First-principles data

Ir$_{2}$MnZr$_{3}$ (space group P4/mmm, tetragonal) by r2SCAN → normalized volume derivative of the magnetic moment, (V/M)(dM/dV) 1.20, hydrostatic bulk modulus 145 GPa
Pt$_{4}$NiCa$_{2}$Sb$_{3}$ (space group P$\bar{4}$m2, tetragonal) by r2SCAN → normalized volume derivative of the magnetic moment, (V/M)(dM/dV) 1.65, hydrostatic bulk modulus 105 GPa
V5Mn (space group Cmmm) by r2SCAN → normalized volume derivative of the magnetic moment, (V/M)(dM/dV) 5.87, hydrostatic bulk modulus 122 GPa